{"formula": "Bi2ScAlO6", "sg": "P21/c", "xc": "r2SCAN", "volume per atom [Å^3/atom]": 12}